According to HSE06, a BaC2O4(012) slab [No. 2] (outermost layer 2 O, subsurface O, from the bulk band edges) has a VBM depth below vacuum of 7.4 eV.

According to HSE06, the (112) surface of tetragonal SiS2 [I-42d] (ending in half a plane of S over Si, from the bulk band edges) has a VBM depth below vacuum of 7.3 eV.

According to LDA, a MgCdZnS3(100) slab [No. 44] (7.9 Å film) has a VBM depth below vacuum of 6.3 eV.

According to vdW-DF2, a Rb2NiCl5(100) slab [No. 107] (10.5 Å film) has a VBM depth below vacuum of 6.7 eV.

According to r2SCAN+rVV10, a ScPS4(011) slab [No. 2] (outermost layer S, subsurface S and Sc, from the bulk band edges) has a VBM depth below vacuum of 6.6 eV.

At the r²SCAN level, the (331) surface of PbF2 [Fm-3m] (ending in F over Pb, from the bulk band edges) shows a VBM depth below vacuum of 6.7 eV.

According to sX-LDA, an ordered AlP0.2As0.2Sb0.6(100) slab [No. 44] (8.4 Å film) has a VBM depth below vacuum of 5.3 eV.

At the r²SCAN level, a Ca4Bi2O9(0001) slab [No. 165] shows a VBM depth below vacuum of 4.5 eV.

According to HSE06, a RbC2N7O6(010) slab [No. 2] (outermost layer O, subsurface O and N, from the bulk band edges) has a VBM depth below vacuum of 8.0 eV.

According to TM, a HfO2(110) slab [No. 12] (8.9 Å film) has a VBM depth below vacuum of 7.1 eV.

At the PBEsol level, a sheet of ordered SnSe0.5Te0.5 (-1% biaxial strain in its plane) shows a VBM depth below vacuum of 3.9 eV.

According to rev-vdW-DF2, a sheet of 2H-SnS2 (2 layers) has a VBM depth below vacuum of 6.9 eV. When SnS2 (P-3m1) is measured, the surface ionisation energy is 6.54 eV.

According to HSE06, a Pb3SnTe4(110) slab [No. 221] (outermost layer half a layer of Pb2Te2, subsurface PbSnTe2, from the bulk band edges) has a VBM depth below vacuum of 4.0 eV.

According to LDA, the (010) surface of KCNS [Pbcm] (16.4 Å film) has a VBM depth below vacuum of 6.2 eV.

According to HSE06, the (100) surface of CaNb2O6 [Pbcn] (ending in half a plane of Ca over O, from the bulk band edges) has a VBM depth below vacuum of 4.7 eV.

At the r²SCAN level, a trigonal Li2ZrF6(10-11) slab (9.5 Å film) shows a VBM depth below vacuum of 10.1 eV.

According to r2SCAN+rVV10, the (130) surface of CsY2CuSe4 [Cmcm] has a VBM depth below vacuum of 4.3 eV.

According to r²SCAN, an ordered ZnTe0.2Se0.8(01-120) slab [No. 160] (outermost layer Zn5TeSe4, subsurface Zn5TeSe4, from the bulk band edges) has a VBM depth below vacuum of 5.1 eV.

At the HSE06 level, an ordered CaTe0.2Se0.8(110) slab [No. 87] (outermost layer CaTe, subsurface CaSe, from the bulk band edges) shows a VBM depth below vacuum of 5.6 eV.

At the r²SCAN level, the (101) surface of chalcopyrite AgInS2 [I-42d] (ending in Ag over S, from the bulk band edges) shows a VBM depth below vacuum of 5.8 eV.

At the HSE06 level, a Ca3InN3(111) slab [No. 63] (outermost layer Ca, subsurface CaN, from the bulk band edges) shows a VBM depth below vacuum of 3.1 eV.

According to r²SCAN, a GaAl2P3(110) slab [No. 36] has a VBM depth below vacuum of 5.9 eV.

At the HSE06 level, a CdBeTe2(010) slab [No. 26] (outermost layer Cd, subsurface Te, from the bulk band edges) shows a VBM depth below vacuum of 5.3 eV.

At the r2SCAN+rVV10 level, the (10-12) surface of Ca2SnSe3 [P-3m1] (ending in Ca2SnSe3 over Ca2SnSe3, from the bulk band edges) shows a VBM depth below vacuum of 4.0 eV.

At the HSE06 level, a Sr5In2P6(010) slab [No. 55] (outermost layer half a layer of Sr, subsurface Sr and P, from the bulk band edges) shows a VBM depth below vacuum of 2.7 eV.

According to r²SCAN, a K2SnCl4·H2O(100) slab [No. 62] (outermost layer 2 Cl, subsurface H, Sn, HO and 2 K, from the bulk band edges) has a VBM depth below vacuum of 6.3 eV.

According to r²SCAN, a Ba3F8(010) slab [No. 8] (outermost layer half a layer of BaF2, subsurface F, from the bulk band edges) has a VBM depth below vacuum of 7.2 eV.

At the HSE06 level, an Y2MgVO6(010) slab [No. 14] (outermost layer 2 O, subsurface Y, from the bulk band edges) shows a VBM depth below vacuum of 6.4 eV.

According to r2SCAN+rVV10, an ordered Mg0.8Cd0.2Se(11-20) slab [No. 160] has a VBM depth below vacuum of 6.2 eV.

At the r²SCAN level, a half-Heusler YPdBi(100) slab [No. 216] (outermost layer Pd, subsurface YBi, from the bulk band edges) shows a VBM depth below vacuum of 3.6 eV.

According to HSE06, a SnB4O7(100) slab [No. 31] (outermost layer B, subsurface 2 O, from the bulk band edges) has a VBM depth below vacuum of 7.4 eV.

At the r2SCAN+rVV10 level, a Gd(C6H4O3N)(SO4)·2H2O(010) slab [No. 2] shows a VBM depth below vacuum of 6.6 eV.